DFT results

We ran r²SCAN with HSE06 band edges on Al on Mg's site in K2MgH4 (I4/mmm) (in equilibrium with the phases into which the crystal would decompose) and found that its ΔEf(q = +1) with the Fermi energy at the VBM is -2.13 eV and its ΔEf(q = 0) with the Fermi energy at the VBM is 2.01 eV.